Computed values

Within PBEsol, FeGeAl (space group I4mm, tetragonal) is found to have a unit cell volume of 77.22 Å³, a number of atoms in the cell of 6 and a volume per atom of 12.87 Å³.
Within PBEsol, Al₃CuNi₂ (space group P4mm, tetragonal) is found to have a unit cell volume of 74.35 Å³ and a number of formula units Z of 1.
Pt₂WSi₃ (space group Pmc2₁, orthorhombic) was studied in r²SCAN, where its unit cell volume (12 atoms) equals 176.9 Å³.
caesium germanium iodide (CsGeI₃) (space group R3m, rhombohedral) was studied in MACE-MPA-0 (machine-learned potential), where its unit cell volume (hexagonal axes, Z = 3) equals 691.2 Å³.
Within r²SCAN, Hf3Fe2 (space group P4/mmm) is found to have a unit cell volume of 168.4 Å³ and a number of atoms in the cell of 10.
Within r²SCAN+rVV10, zinc metavanadate (ZnV₂O₆) (space group Ccce, orthorhombic) is found to have a unit cell volume (36 atoms) of 417.2 Å³ and a volume per atom of 11.59 Å³.
Within BLYP, Au₂Y₃Ge (space group P4/mmm, tetragonal) is found to have a unit cell volume of 146.7 Å³, a number of formula units Z of 1 and a volume per atom of 24.45 Å³.
Ag₂SiSe₃ (space group P2₁/c, monoclinic) was studied in PET-OMat-S (machine-learned potential), where its unit cell volume equals 603.3 Å³ and its number of formula units Z equals 4.